Computed values

According to DFT (r2SCAN), K₁₃Na₂Te (space group No. 164) has a volume of the unit cell (Z = 1) of 1129 Å³.
At the DFT (r2SCAN) level, cubic perovskite BaSnO₃ shows a volume of the unit cell (5 atoms) of 70.50 Å³ and a volume per atom of 14.10 Å³.
According to DFT-PBEsol, Ba3LaZn4 (space group P4/mmm) has a volume of the unit cell of 238.9 Å³ and a number of atoms in the cell of 8.
At the PET-OMAD-S (machine-learned potential) level, Sc4AsTe3 (space group Cmmm) shows a volume of the unit cell (16 atoms) of 371.7 Å³ and a volume per atom of 23.23 Å³.